Calculated properties

r2SCAN meta-GGA gives Ti₂VPt₅ (space group Ibam) an EFG tensor eigenvalue V_zz for Ti of -0.97 ×10²¹ V/m², an electric field gradient asymmetry η at the titanium nucleus of 0.63, a Ti quadrupolar coupling magnitude of 5.82 MHz, a frequency of the uppermost Ti NQR line of 1.19 MHz and an EFG tensor eigenvalue V_zz for V of -1.56 ×10²¹ V/m². r²SCAN+rVV10 gives RbLiHg2Cl6 (space group R-3) an EFG tensor eigenvalue V_zz for Rb of -3.53 ×10²¹ V/m², an electric field gradient asymmetry η at the rubidium nucleus of 0.00, a Rb quadrupolar coupling magnitude of 11.4 MHz, a frequency of the uppermost Rb NQR line of 5.71 MHz and an EFG tensor eigenvalue V_zz for Li of -0.01 ×10²¹ V/m². r2SCAN meta-GGA gives SrCa₂Pd (space group Pnma) an EFG tensor eigenvalue V_zz for Sr of -4.32 ×10²¹ V/m², an electric field gradient asymmetry η at the strontium nucleus of 0.55, a Sr quadrupolar coupling magnitude of 31.9 MHz, a frequency of the uppermost Sr NQR line of 5.18 MHz, an EFG tensor eigenvalue V_zz for Ca of 1.84 ×10²¹ V/m² and an electric field gradient asymmetry η at the calcium nucleus of 0.57. r2SCAN meta-GGA predicts that Hf₃CSb (space group Cmcm) has an EFG tensor eigenvalue V_zz for C of -0.41 ×10²¹ V/m², an electric field gradient asymmetry η at the carbon nucleus of 0.76, an EFG tensor eigenvalue V_zz for Sb of -6.58 ×10²¹ V/m², an electric field gradient asymmetry η at the antimony nucleus of 0.82, a Sb quadrupolar coupling magnitude of 86.4 MHz and a frequency of the uppermost Sb NQR line of 23.5 MHz. r²SCAN+rVV10 predicts that La₃ZrO (space group Pm3̄m) has an EFG tensor eigenvalue V_zz for La of -18.8 ×10²¹ V/m², an electric field gradient asymmetry η at the lanthanum nucleus of 0.00, a La quadrupolar coupling magnitude of 93.6 MHz, a frequency of the uppermost La NQR line of 20.0 MHz, an EFG tensor eigenvalue V_zz for Zr of 0.00 ×10²¹ V/m² and an EFG tensor eigenvalue V_zz for O of 0.00 ×10²¹ V/m². r²SCAN+rVV10 gives CrTeSe₄ (space group P2/m) an EFG tensor eigenvalue V_zz for Cr of 0.72 ×10²¹ V/m², an electric field gradient asymmetry η at the chromium nucleus of 0.38, a Cr quadrupolar coupling magnitude of 2.60 MHz, a frequency of the uppermost Cr NQR line of 1.33 MHz, an EFG tensor eigenvalue V_zz for Te of 6.00 ×10²¹ V/m² and an electric field gradient asymmetry η at the tellurium nucleus of 0.45. r2SCAN meta-GGA gives antiferroelectric NaCN (space group Pmmn) an EFG tensor eigenvalue V_zz for N of -8.71 ×10²¹ V/m², an electric field gradient asymmetry η at the nitrogen nucleus of 0.09, a N quadrupolar coupling magnitude of 4.30 MHz and a frequency of the uppermost N NQR line of 3.32 MHz. r2SCAN meta-GGA gives Y₃RuGa₃ (space group C2/m) an EFG tensor eigenvalue V_zz for Ru of -6.44 ×10²¹ V/m², an electric field gradient asymmetry η at the ruthenium nucleus of 0.18, a Ru quadrupolar coupling magnitude of 71.7 MHz and a frequency of the uppermost Ru NQR line of 21.4 MHz. r2SCAN meta-GGA predicts that Ca3ZrTa3N8 (space group R-3m) has an EFG tensor eigenvalue V_zz for Ca of -2.97 ×10²¹ V/m², an electric field gradient asymmetry η at the calcium nucleus of 0.27, a Ca quadrupolar coupling magnitude of 2.93 MHz, a frequency of the uppermost Ca NQR line of 0.623 MHz, an EFG tensor eigenvalue V_zz for Zr of 3.39 ×10²¹ V/m² and an electric field gradient asymmetry η at the zirconium nucleus of 0.00. r²SCAN+rVV10 gives RbTlSnCl₆ (space group P3̄1c) an EFG tensor eigenvalue V_zz for Sn of 0.36 ×10²¹ V/m², an electric field gradient asymmetry η at the tin nucleus of 0.00, an EFG tensor eigenvalue V_zz for Cl of 17.7 ×10²¹ V/m², an electric field gradient asymmetry η at the chlorine nucleus of 0.14, a Cl quadrupolar coupling magnitude of 34.9 MHz and a frequency of the uppermost Cl NQR line of 17.5 MHz. r²SCAN+U predicts that Li2MnGe3O8 (space group R-3m) has an EFG tensor eigenvalue V_zz for Li of 0.078 ×10²¹ V/m², an electric field gradient asymmetry η at the lithium nucleus of 0.00, a Li quadrupolar coupling magnitude of 0.075 MHz, a frequency of the uppermost Li NQR line of 0.038 MHz, an EFG tensor eigenvalue V_zz for Mn of -5.65 ×10²¹ V/m² and an electric field gradient asymmetry η at the manganese nucleus of 0.00. r2SCAN meta-GGA predicts that Y₂RuZn (space group P4/mmm) has an EFG tensor eigenvalue V_zz for Zn of -0.63 ×10²¹ V/m², an electric field gradient asymmetry η at the zinc nucleus of 0.00, a Zn quadrupolar coupling magnitude of 1.87 MHz and a frequency of the uppermost Zn NQR line of 0.560 MHz.